At the r2SCAN+rVV10 level, SrBeSi (Immm) (remark: the magnetic order is undecided) shows a magnetic moment of 0.05 μB per atom. According to r2SCAN, CsLiY2O4 (P63/mmc) has a magnetic moment of 0.00 μB per atom. According to r2SCAN+rVV10, ThSnTe3 (Pnma) has a magnetic moment of 0.00 μB per atom. According to PBE, LiPt2 (Fd-3m) has a magnetic moment of 0.00 μB per atom. According to PBEsol, LuNiSb (F-43m) (on the lattice of TiNiSb) has a magnetic moment of 0.00 μB per atom. According to r2SCAN, Li2ZnSe2 (P3m1) has a magnetic moment of 0.00 μB per atom. According to PBE, TaWCo6 (P-6m2) (FM ordering) has a magnetic moment of 0.21 μB per atom. At the r2SCAN+rVV10 level, Sr2ThO4 (I4/mmm) shows a magnetic moment of 0.00 μB per atom. At the r2SCAN level, PbNbS2 (P6_3/mmc) shows a magnetic moment of 0.00 μB per atom. At the r2SCAN+rVV10 level, LiNbCl6 (lithium hexachloroniobate) (R-3) shows a magnetic moment of 0.00 μB per atom. At the r2SCAN+rVV10 level, Y2PtGe3 (P6/mmm) shows a magnetic moment of 0.00 μB per atom. According to r2SCAN+rVV10, KBa2Br5 (I4/mcm) has a magnetic moment of 0.00 μB per atom. According to r2SCAN+rVV10, MoCd4S2 (P3m1) has a magnetic moment of 0.00 μB per atom. According to r2SCAN, W4Be2C5 (R-3m) has a magnetic moment of 0.00 μB per atom. At the r2SCAN level, TiNiP (Pnma) shows a magnetic moment of 0.00 μB per atom. At the r2SCAN+rVV10 level, RbTlI2 (P4/mmm) shows a magnetic moment of 0.00 μB per atom.